{"formula": "Sc3RuPt2", "sg": "#164", "xc": "r2SCAN", "unit cell volume (Z = 1) [Å³]": 102.8}
{"formula": "CsNi2Sn6", "sg": "#127", "xc": "PBE", "unit cell volume [Å³]": 502.2, "number of atoms in the cell": 18}
{"formula": "MoPdSe4", "sg": "#14", "xc": "SevenNet-0 (machine-learned potential)", "cell volume (Z = 2) [Å³]": 242.1}
{"formula": "PtNi3", "sg": "#166", "xc": "HSE06", "volume of the unit cell (hexagonal axes) [Å³]": 150.8, "number of formula units Z": 3}